DFT results

Cs3VS4 (cesium vanadium sulfide) (Pnma) / r2SCAN / E_form: -1.44 eV atom⁻¹
LiZnCl3 (lithium zinc chloride) (Cmc2_1) / r2SCAN+rVV10 / m*_DOS,h: 2.5 m_0 / hole effective density of states (Nv) at 300 K: 1e+20 cm^-3 / energy spacing of the two uppermost valence bands: 0.06 eV
I-42m Cu2CdSnS4(001) on P21/c La2Si2O7(001) / r2SCAN+rVV10 / work of separation: 0.583 J m⁻² / shortest film–substrate distance: 2.00 angstrom / interface dipole barrier: 0.451 eV
YScInN3 (yttrium scandium indium nitride) (Imm2), uniaxial [001] strain of +1.5%, laterally clamped / HSE06 / calculated energy band gap: 2.23 eV
Cs2BaCd2Te4 (cesium barium cadmium telluride) (C2/m) / TASK (remark: doubtful) / CBM effective mass: 0.50 m_0
CdAlSbSe (R3m) / HSE06 / calculated Eg (direct): 1.236 eV / orientationally averaged effective hole mass (harmonic average): 0.215 m_0
zircon-type scandium orthovanadate (I4_1/amd), vanadium interstitial / DD-RSH-CAM (remark: further charges may be stable) / ZPL for capture of a valence-band hole (initial charge state +1): 2.85 eV / reorganization energy for hole capture by the q = +1 defect: 1.28 eV / mean energy of the phonons coupled to hole capture by a centre of charge +1: 72 meV / classical barrier ΔEb for non-radiative hole capture in the +1 charge state: 0.49 eV / vertical emission energy for radiative hole capture by the +1 state: 1.58 eV / full width at half maximum of the emission band at 300 K for hole capture at charge +1: 0.76 eV
CaBiVO5 (calcium bismuth vanadium oxide) (Pbca) / r2SCAN / hull distance: 0.0 meV/atom / atomization energy per atom: 5.43 eV atom⁻¹ / theoretical density: 5.32 g cm⁻³ / formation energy E_f calculated with spin–orbit coupling (SOC): -2.467 eV atom⁻¹
V3MoRu2 intermetallic (P4/mmm) / r2SCAN with spin–orbit coupling / orbital magnetic moment of ruthenium with spins along c: 0.007 μB
Zr2Ni(110)/AlGaN2(010) [wurtzite (10-10)] interface / r2SCAN+rVV10 / shortest film–substrate distance: 2.28 angstrom / interface dipole barrier: -0.20 eV
Ag9Cu (P4/mmm) / GFN1-xTB (tight binding) / lowest ω_opt(Γ) (< 0 if imaginary): 28.92 cm^-1
four-layer hexagonal barium ruthenium trioxide, double counting: following, kelvin: 600 / r2SCAN+DMFT at 600 K, paramagnetic / charge gap of the paramagnetic DMFT solution: 0.0 eV
lautite (CuAsS) (Pnma), dilute Al solute / r2SCAN (remark: it replaces As) / ΔH_sol at saturation: 2.03 eV / volume change: -0.9 Å³ per solute atom
NaPO3 (P-1) / r2SCAN / hull distance: 0.0 meV/atom / atomization energy per atom: 5.00 eV atom⁻¹ / theoretical density: 2.69 g cm⁻³ [experiment: NaPO3 (amorphous): density 2.48 g/cm³]
Ni7Pt5 (P1) / r2SCAN / net spin moment: 0.64 μB per atom
Nb8O3(PO4)(P2O7)7 (P1) / HSE06 / size of the largest magnetic moment inside any niobium atomic sphere: 0.49 μB
La2ZnRhO6 (lanthanum zinc rhodium oxide) (P2_1/c), (11-3) slab, terminated by O over 3 O / r2SCAN / change in distance of the outermost O atoms from the slab midplane on relaxation: -0.38 angstrom
platinum dibismuthide (PtBi2) (P31m) / r2SCAN+rVV10 / spectral width of the hyperbolic regime: 0.00 eV / average imaginary part of the interband relative permittivity (800–2500 nm): 46
NZP-type rubidium zirconium phosphate / r2SCAN / highest polar longitudinal optical phonon frequency: 1217 cm^-1
PdAu4Zn3 intermetallic (I4/mmm) / r2SCAN / average imaginary part of the interband relative permittivity (800–2500 nm): 34
LaPt2Sb2 (lanthanum platinum antimonide) (P2_1/m), (001) slab, terminated by La over Sb / r2SCAN / work function Φ: 2.54 eV
AgAuAl2O4 (P-6m2) / r2SCAN with spin–orbit coupling (remark: The undoped crystal's own electrons and holes change the coefficient by 10 μV/K or more up to 10¹⁸ per cm³ at 600 K and up to 10¹⁹ at 900 K, and the second set's often at heavier doping and lower temperature too. Those values hang on the gap, and on giving electrons and holes the same relaxation time. r2SCAN usually makes a gap too narrow. HSE06 gives these bands a gap of 1.36 eV) / S (undoped, 600 K): -19 μV/K / S (undoped, 900 K): -29 μV/K
Rb2HgCdCl6 (rubidium mercury cadmium chloride) (I4/m) / r2SCAN+rVV10 / E_form: -1.63 eV atom⁻¹
La3IO8 (Cmcm) / r2SCAN shifted to the HSE06 gap / direct optical absorption onset E_onset at 1 μm⁻¹: 4.87 eV / calculated absorption onset energy minus bandgap: 0.62 eV / direct optical absorption onset E_onset at 10 μm⁻¹: 5.56 eV / absorption coefficient at 589 nm from direct transitions: 0.00 per μm / ideal solar cell efficiency η (thickness L = 0.5 μm, direct absorption): 0.0 %
NaCl-type terbium(III) nitride, holes / r2SCAN with spin–orbit coupling (remark: The undoped crystal's own electrons and holes change the coefficient by 10 μV/K or more up to 10¹⁹ per cm³ at 600 K and up to 10²⁰ at 900 K, and the second set's often at heavier doping and lower temperature too. Those values, of which some even have their sign reversed, hang on the gap, and on giving electrons and holes the same relaxation time. r2SCAN usually makes a gap too narrow. In the DFT code and without spin-orbit coupling, HSE06 gives these bands a gap of 0.79 eV) / absolute Seebeck coefficient S(T = 600 K) at doping level N = 1e+18 cm⁻³: -106 μV/K / absolute Seebeck coefficient S(T = 600 K) at doping level N = 1e+19 cm⁻³: 298 μV/K / absolute Seebeck coefficient S(T = 600 K) at doping level N = 1e+20 cm⁻³: 228 μV/K / absolute Seebeck coefficient S(T = 600 K) at doping level N = 1e+21 cm⁻³: 118 μV/K
PbCr2O5 (lead chromium oxide) (P2_1/m) / HSEsol (remark: not the ground state) / net spin moment: 0.00 μB per atom
IrAl7 intermetallic (Cmmm) / PET-OMAD-S (machine-learned potential) (remark: without LO-TO splitting) / maximum zone-center phonon frequency (no LO-TO splitting): 381 cm^-1
Ti2N2O (Cmc2_1), (010) slab, 12.0 Å thin film / N12-SX / E_vac − E_CBM: 2.14 eV
MoCrPt6 (P4/mmm) / r2SCAN with spin–orbit coupling / orbital magnetic moment of chromium with spins along c: 0.061 μB / Cr orbital magnetic moment (spin quantization axis along a): 0.073 μB
Ge2BiSbSe5 (Cm) / GW (G₀W₀@HSE06) / calculated energy band gap: 0.37 eV
Li2CuAs (lithium copper arsenide) (F-43m) / PET-OMat-S (machine-learned potential) / lowest ω_opt(Γ) (< 0 if imaginary): 130.2 cm^-1
C30H39N3O7 (P1) / r2SCAN+rVV10 shifted to the HSE06 gap / principal refractive index at 589 nm (54° from b): 1.57 / real part of the refractive index at 589 nm with the electric field 33° off the a axis: 1.69 / refractive index at 589 nm at 28° to the c axis: 1.71